First-principles data

LiAgFe2Te4 (I-4), (1 0 0)-oriented surface; r2SCAN+rVV10; surface energy 0.5 J/m²
Ir2Ga (Pm), (1 0 0)-oriented surface; r2SCAN; surface energy 1.9 J/m²
Ba2SeTe (P4/mmm), (1 1 0)-oriented surface, t_film = 16.9 Å; HSE06; surface energy 0.3 J/m²
MnRuSn (Cmcm), (010) surface; r2SCAN; surface energy 1.2 J/m²
Pt9Ag17Sb (R3m), (10-11)-oriented surface; r2SCAN; surface energy 1.0 J/m²
Ta2Au (P42/mnm), (2 1 0)-oriented surface; r2SCAN; surface energy 2.5 J/m²
Mn5SiO12 (Cmmm), (3 1 0)-oriented surface; r2SCAN; surface energy 1.4 J/m²
MnFe4Si3 (Amm2), (010) surface; r2SCAN; surface energy 2.1 J/m²